Q: What does r2SCAN+rVV10 give for the barium silver antimonide BaAgSb [R3m]?
A: The Ba 5p orbital occupancy per atom is 6.0, the VBM-referenced center of mass of the occupied Ba 5p partial DOS is -14.13 eV, the Ag 4d orbital occupancy per atom is 9.9, the VBM-referenced center of mass of the occupied Ag 4d partial DOS is -5.22 eV, the Sb 5s orbital occupancy per atom is 1.8 and the VBM-referenced center of mass of the occupied Sb 5s partial DOS is -9.32 eV.